We ran r2SCAN on Ir2La3 [No. 148] and found that its Fermi-level DOS including spin-orbit effects is 0.82 per eV per atom and its atomization energy per atom with SOC is 5.58 eV per atom.
We ran r2SCAN on PtAu2Zn8 [C2/m] and found that its Pt 5d PDOS per atom integrated over occupied states is 9.4, its mean energy of the filled platinum 5d states measured from the Fermi level is -3.58 eV, its Au 5d PDOS per atom integrated over occupied states is 9.8, its mean energy of the filled gold 5d states measured from the Fermi level is -5.18 eV, its Zn 3d PDOS per atom integrated over occupied states is 10 and its mean energy of the filled zinc 3d states measured from the Fermi level is -7.73 eV.
When PtRhLa2Ge4 [No. 38] is calculated with r2SCAN (remark: metallic, and in good metals electrons carry most of the heat), the Pugh's ratio B/G is 2.42, the speed of longitudinal sound waves is 4.39 km s⁻¹, the S-wave velocity VS is 2.27 km s⁻¹, the average elastic wave velocity vm is 2.54 km s⁻¹, the θD is 275 K and the minimum lattice thermal conductivity is 0.65 W/(m K).
We ran HSE06 on the (001) surface of Mg2ZnN2 [I4/mmm] (ending in Mg over N, from the bulk band edges) and found that its conduction band minimum below the vacuum level is 2.1 eV.
When the (110) surface of Pd4AuSn [C2/m] (14.2 Å film) is calculated with LDA, the electronic DOS in a window of about ±0.2 eV centered on the Fermi energy is 0.465 states/eV per atom.
When Ga5NAs3P [No. 160] is calculated with PET-OMat-S (machine-learned potential) (remark: without LO-TO splitting), the ω_max(Γ) is 547 cm^-1.
We ran r2SCAN with HSE06 band edges on Pd3Mn on amorphous Al2O3 (remark: a learned potential made the glass; doubtful) and found that its p-type barrier height is 3.506 eV.
When PbAgDy [No. 186] is calculated with r2SCAN, the mean Bader atomic volume of dysprosium is 18.8 Å^3, the mean Bader atomic volume of silver is 23.7 Å^3 and the mean Bader atomic volume of lead is 31.2 Å^3.